First-principles data

dinickel silicide in P-62m, spin-unpolarized; r2SCAN; shear modulus 79 GPa; Young's modulus 210 GPa [measured: Ni2Si (Pnma): Young's modulus = 160.88 GPa]